DFT results

When C10H14N2O2S (P-1) is calculated with r2SCAN+rVV10, the elastic constant (C45) is 1.8 GPa, the elastic constant (C46) is 0.1 GPa and the elastic constant (C56) is 0.1 GPa.

When HfZr2NiCu2In3 (No. 38) is calculated with DFT (r2SCAN), the elastic constant (C44) is 64.4 GPa, the elastic constant (C55) is 95.2 GPa and the elastic constant (C66) is 98.6 GPa.

When La6Mg23As (Fm-3m) is calculated with DFT (r2SCAN), the elastic constant (C11) is 58.8 GPa, the elastic constant (C12) is 31.5 GPa and the elastic constant (C44) is 31.8 GPa.

When FeAs2O6 (No. 12) is calculated with r2SCAN+U, the elastic constant (C11) is 381 GPa, the elastic constant (C12) is 158 GPa, the elastic constant (C13) is 76.6 GPa, the elastic constant (C22) is 382 GPa, the elastic constant (C23) is 72.4 GPa and the elastic constant (C33) is 199 GPa.

When Li11Nb12O36 (No. 1) is calculated with DFT (r2SCAN), the elastic constant (C44) is 62.0 GPa, the elastic constant (C55) is 66.4 GPa, the elastic constant (C66) is 62.0 GPa, the elastic constant (C14) is -2.2 GPa, the elastic constant (C15) is -5.8 GPa and the elastic constant (C16) is -2.7 GPa.

When Ti2Ta2Nb5 (No. 2) is calculated with DFT (r2SCAN), the elastic constant (C44) is 35.5 GPa, the elastic constant (C55) is 45.0 GPa, the elastic constant (C66) is 39.9 GPa, the elastic constant (C14) is 0.6 GPa, the elastic constant (C15) is 3.8 GPa and the elastic constant (C16) is 0.0 GPa.

We ran DFT (r2SCAN) on Fe2Al3Si3 (P21/c) and found that its elastic constant (C46) is 2.9 GPa.

We ran DFT (r2SCAN) on L12 YAl3 (Pm-3m) and found that its elastic constant (C11) is 176 GPa, its elastic constant (C12) is 35.5 GPa and its elastic constant (C44) is 70.5 GPa.

When Ca2CoZrO6 (No. 14) is calculated with r2SCAN+U, the elastic constant (C44) is 99.6 GPa, the elastic constant (C55) is 83.2 GPa, the elastic constant (C66) is 95.8 GPa, the elastic constant (C15) is -0.5 GPa, the elastic constant (C25) is 3.4 GPa and the elastic constant (C35) is -3.1 GPa.

We ran r2SCAN+rVV10 on Sr2MgAs2 (No. 72) and found that its elastic constant (C11) is 54.8 GPa, its elastic constant (C12) is 44.2 GPa, its elastic constant (C13) is 30.4 GPa, its elastic constant (C22) is 86.6 GPa, its elastic constant (C23) is 21.1 GPa and its elastic constant (C33) is 86.6 GPa.

We ran r2SCAN+U on Ca2ZrVO6 (P21/c) and found that its elastic constant (C46) is 6.4 GPa.

We ran DFT (r2SCAN) on SnB4O7 (Pmn21) and found that its elastic constant (C44) is 103 GPa, its elastic constant (C55) is 131 GPa and its elastic constant (C66) is 127 GPa.

We ran DFT (r2SCAN) on Sr2ZnIn (No. 225) and found that its elastic constant (C11) is 42.7 GPa, its elastic constant (C12) is 23.3 GPa and its elastic constant (C44) is 27.4 GPa.

We ran DFT (r2SCAN) on La4Cu6MnS10 (No. 2) and found that its elastic constant (C11) is 99.2 GPa, its elastic constant (C12) is 60.6 GPa, its elastic constant (C13) is 56.7 GPa, its elastic constant (C22) is 149 GPa, its elastic constant (C23) is 57.1 GPa and its elastic constant (C33) is 130 GPa.

When Ca3Pt4Zn4 (No. 71) is calculated with DFT (r2SCAN), the elastic constant (C44) is 28.5 GPa, the elastic constant (C55) is 28.5 GPa and the elastic constant (C66) is 47.7 GPa.

When CaMgSiO4 (No. 62) is calculated with DFT (r2SCAN) (remark: elastically unstable), the elastic constant (C11) is 226 GPa, the elastic constant (C12) is 51.0 GPa, the elastic constant (C13) is 77.4 GPa, the elastic constant (C22) is 232 GPa, the elastic constant (C23) is 73.7 GPa and the elastic constant (C33) is 234 GPa.